Simulation summary

Compound  Symmetry  Functional  Unit cell volume (Z = 1) [Å³]
Al3Ga2CuY3  P-62m, no. 189  PET-OMAD-S (machine-learned potential)  173.4